Computed values

Calculations on triclinic Mo2O15Te2W (P1) with HSE yield a cell volume per atom of 12.5 Å³ per atom.
Calculations on tetragonal CLi2P2 (I4/mmm) with WC (remark: without LO-TO splitting) yield a highest Γ-point phonon frequency of 1210 cm-1.
Calculations on orthorhombic I3OP (Pnma) with PBE+D3 yield a cell volume per atom of 33.7 Å³ per atom.
With r2SCAN+U, we obtain for triclinic Ag2F15V2 (P-1) a theoretical density of 3.39 g/cm^3.
With GGA-PBEsol, we obtain for hexagonal HfN2Nb (P-6m2) a resistivity ρ at 300 K of 23.9 μΩ-cm.
With r2SCAN+rVV10, we obtain for monoclinic Cl2H6N2Ni (Cm) a cell volume per atom of 10.6 Å³ per atom.
Calculations on c-BP (+2.4% strain along [111], no Poisson relaxation) with PET-OMat-S (machine-learned potential) yield a strain energy E_s of 7.411 meV/atom and a uniaxial normal stress (compression negative) of 8.382 GPa.
With vdW-DF-C09, we obtain for hR3-CaSi2 a formation energy of -0.47 eV/atom. Experiment gives CaSi2 (C12, R-3m) a formation enthalpy of -151 kJ/mol (298 K).